Calculated properties

r2SCAN+SOC predicts that IrPTe in No. 61 (remark: The undoped crystal's own electrons and holes change the coefficient by 10 μV/K or more up to 10¹⁸ per cm³ at 900 K, and the second set's often at heavier doping and lower temperature too. Those values hang on the gap, and on giving electrons and holes the same relaxation time. r2SCAN usually makes a gap too narrow. HSE06 gives these bands a gap of 1.54 eV) has an intrinsic σ/τ along the a axis at 600 K of 0.00022 ×10¹⁸ per Ω m s, an intrinsic σ/τ along the a axis at 900 K of 0.012 ×10¹⁸ per Ω m s, a σbb/τ at zero doping and T = 600 K of 0.00019 ×10¹⁸ per Ω m s, a σbb/τ at zero doping and T = 900 K of 0.011 ×10¹⁸ per Ω m s, an intrinsic c-axis conductivity per unit relaxation time (σc/τ) at T = 600 K of 0.00052 ×10¹⁸ per Ω m s and an intrinsic c-axis conductivity per unit relaxation time (σc/τ) at T = 900 K of 0.029 ×10¹⁸ per Ω m s. r2SCAN+SOC predicts that ordered GeTe0.8Se0.2 in No. 12 (remark: The undoped crystal's own electrons and holes change the coefficient by 10 μV/K or more up to 10¹⁸ per cm³ at 300 K, up to 10¹⁹ at 600 K and up to 10²⁰ at 900 K, and the second set's often at heavier doping and lower temperature too. Those values hang on the gap, and on giving electrons and holes the same relaxation time. r2SCAN usually makes a gap too narrow. HSE06 gives these bands a gap of 0.28 eV) has a smallest eigenvalue of the σ/τ tensor at zero doping and 300 K of 0.57 ×10¹⁸ per Ω m s, a smallest eigenvalue of the σ/τ tensor at zero doping and 600 K of 3.8 ×10¹⁸ per Ω m s and a smallest eigenvalue of the σ/τ tensor at zero doping and 900 K of 10 ×10¹⁸ per Ω m s. r2SCAN+SOC predicts that MgSnN2 in I-42d has an intrinsic electrical conductivity divided by the relaxation time at 900 K of 0.0012 ×10¹⁸ per Ω m s. HSE06+SOC predicts that Ag2GeTe3 in No. 36 has an intrinsic electrical conductivity divided by the relaxation time at 300 K of 0.00016 ×10¹⁸ per Ω m s, an intrinsic electrical conductivity divided by the relaxation time at 600 K of 0.030 ×10¹⁸ per Ω m s and an intrinsic electrical conductivity divided by the relaxation time at 900 K of 0.24 ×10¹⁸ per Ω m s. HSE06+SOC predicts that Bi2AsS2 in C2/m has a σ/τ (undoped, best-conducting axis, 300 K) of 0.19 ×10¹⁸ per Ω m s, a σ/τ (undoped, best-conducting axis, 600 K) of 1.7 ×10¹⁸ per Ω m s, a σ/τ (undoped, best-conducting axis, 900 K) of 4.4 ×10¹⁸ per Ω m s, an undoped conductivity-to-relaxation-time ratio in the second most conductive principal direction at 300 K of 0.17 ×10¹⁸ per Ω m s, an undoped conductivity-to-relaxation-time ratio in the second most conductive principal direction at 600 K of 1.3 ×10¹⁸ per Ω m s and an undoped conductivity-to-relaxation-time ratio in the second most conductive principal direction at 900 K of 3.1 ×10¹⁸ per Ω m s. r2SCAN+SOC gives ordered Hg0.5Cd0.5Te in No. 31 (remark: The undoped crystal's own electrons and holes change the coefficient by 10 μV/K or more up to 10¹⁸ per cm³ at 300 K, up to 10¹⁹ at 600 K and up to 10²⁰ at 900 K, and the second set's often at heavier doping and lower temperature too. Those values, of which some even have their sign reversed, hang on the gap, and on giving electrons and holes the same relaxation time. r2SCAN usually makes a gap too narrow. HSE06 gives these bands a gap of 0.45 eV) an intrinsic electrical conductivity divided by the relaxation time at 300 K of 0.087 ×10¹⁸ per Ω m s, an intrinsic electrical conductivity divided by the relaxation time at 600 K of 0.56 ×10¹⁸ per Ω m s and an intrinsic electrical conductivity divided by the relaxation time at 900 K of 1.3 ×10¹⁸ per Ω m s. r2SCAN+SOC predicts that HoAuGe in No. 186 (remark: The undoped crystal's own electrons and holes change the coefficient by 10 μV/K or more up to 10²⁰ per cm³ at 300 K, up to 10²⁰ at 600 K and up to 10²⁰ at 900 K, and the second set's often at heavier doping and lower temperature too. Those values, of which some even have their sign reversed, hang on the overlap, and on giving electrons and holes the same relaxation time. r2SCAN can close a real gap. In the DFT code and without spin-orbit coupling, HSE06 gives these bands no gap) has an intrinsic electrical conductivity divided by the relaxation time at 300 K of 26 ×10¹⁸ per Ω m s, an intrinsic electrical conductivity divided by the relaxation time at 600 K of 30 ×10¹⁸ per Ω m s and an intrinsic electrical conductivity divided by the relaxation time at 900 K of 36 ×10¹⁸ per Ω m s. HSE06+SOC predicts that AgBi2Se3Cl in P21/m has a σ/τ (undoped, best-conducting axis, 600 K) of 0.0051 ×10¹⁸ per Ω m s, a σ/τ (undoped, best-conducting axis, 900 K) of 0.13 ×10¹⁸ per Ω m s, an undoped conductivity-to-relaxation-time ratio in the second most conductive principal direction at 600 K of 0.0030 ×10¹⁸ per Ω m s, an undoped conductivity-to-relaxation-time ratio in the second most conductive principal direction at 900 K of 0.084 ×10¹⁸ per Ω m s, a smallest eigenvalue of the σ/τ tensor at zero doping and 600 K of 0.0025 ×10¹⁸ per Ω m s and a smallest eigenvalue of the σ/τ tensor at zero doping and 900 K of 0.061 ×10¹⁸ per Ω m s. HSE06 gives Ga7Te10 in No. 155 an intrinsic electrical conductivity divided by the relaxation time at 900 K of 0.00065 ×10¹⁸ per Ω m s. r2SCAN+SOC predicts that stannite copper cadmium germanium sulfide (remark: The undoped crystal's own electrons and holes change the coefficient by 10 μV/K or more up to 10¹⁹ per cm³ at 900 K, and the second set's often at heavier doping and lower temperature too. Those values hang on the gap, and on giving electrons and holes the same relaxation time. r2SCAN usually makes a gap too narrow. HSE06 gives these bands a gap of 1.60 eV) has an intrinsic σ/τ along the a axis at 600 K of 0.0040 ×10¹⁸ per Ω m s, an intrinsic σ/τ along the a axis at 900 K of 0.085 ×10¹⁸ per Ω m s, an intrinsic c-axis conductivity per unit relaxation time (σc/τ) at T = 600 K of 0.0045 ×10¹⁸ per Ω m s and an intrinsic c-axis conductivity per unit relaxation time (σc/τ) at T = 900 K of 0.093 ×10¹⁸ per Ω m s. HSE06 predicts that ErAgSn in P63mc has an intrinsic electrical conductivity divided by the relaxation time at 300 K of 92 ×10¹⁸ per Ω m s, an intrinsic electrical conductivity divided by the relaxation time at 600 K of 92 ×10¹⁸ per Ω m s and an intrinsic electrical conductivity divided by the relaxation time at 900 K of 93 ×10¹⁸ per Ω m s. r2SCAN+SOC gives Li2PtH2 in No. 71 (remark: The undoped crystal's own electrons and holes change the coefficient by 10 μV/K or more up to 10²¹ per cm³ at 300 K, up to 10²¹ at 600 K and up to 10²¹ at 900 K, and the second set's often at heavier doping and lower temperature too. Those values hang on the overlap, and on giving electrons and holes the same relaxation time. r2SCAN can close a real gap. HSE06 gives these bands no gap) an intrinsic σ/τ along the a axis at 300 K of 570 ×10¹⁸ per Ω m s, an intrinsic σ/τ along the a axis at 600 K of 560 ×10¹⁸ per Ω m s, an intrinsic σ/τ along the a axis at 900 K of 550 ×10¹⁸ per Ω m s, a σbb/τ at zero doping and T = 300 K of 450 ×10¹⁸ per Ω m s, a σbb/τ at zero doping and T = 600 K of 450 ×10¹⁸ per Ω m s and a σbb/τ at zero doping and T = 900 K of 450 ×10¹⁸ per Ω m s. HSE06+SOC gives BaInAsO in No. 26 an intrinsic electrical conductivity divided by the relaxation time at 600 K of 0.00014 ×10¹⁸ per Ω m s and an intrinsic electrical conductivity divided by the relaxation time at 900 K of 0.0086 ×10¹⁸ per Ω m s. r2SCAN+SOC gives Nb2Ru3Si2 in R3m (remark: The undoped crystal's own electrons and holes change the coefficient by 10 μV/K or more up to 10¹⁸ per cm³ at 300 K, up to 10²⁰ at 600 K and up to 10²⁰ at 900 K, and the second set's often at heavier doping and lower temperature too. Those values, of which some even have their sign reversed, hang on the gap, and on giving electrons and holes the same relaxation time. HSE06 gives these bands a gap of 0.65 eV) an intrinsic electrical conductivity divided by the relaxation time at 300 K of 0.042 ×10¹⁸ per Ω m s, an intrinsic electrical conductivity divided by the relaxation time at 600 K of 1.0 ×10¹⁸ per Ω m s and an intrinsic electrical conductivity divided by the relaxation time at 900 K of 4.0 ×10¹⁸ per Ω m s. HSE06+SOC predicts that Sr3Al2Sn2 in No. 71 has an intrinsic electrical conductivity divided by the relaxation time at 300 K of 120 ×10¹⁸ per Ω m s, an intrinsic electrical conductivity divided by the relaxation time at 600 K of 120 ×10¹⁸ per Ω m s and an intrinsic electrical conductivity divided by the relaxation time at 900 K of 120 ×10¹⁸ per Ω m s. r2SCAN+SOC gives ordered BeSnAs0.5P1.5 in No. 5 (remark: The undoped crystal's own electrons and holes change the coefficient by 10 μV/K or more up to 10¹⁸ per cm³ at 900 K, and the second set's often at heavier doping and lower temperature too. Those values hang on the gap, and on giving electrons and holes the same relaxation time. r2SCAN usually makes a gap too narrow. HSE06 gives these bands a gap of 1.44 eV) an intrinsic electrical conductivity divided by the relaxation time at 600 K of 0.00022 ×10¹⁸ per Ω m s and an intrinsic electrical conductivity divided by the relaxation time at 900 K of 0.013 ×10¹⁸ per Ω m s.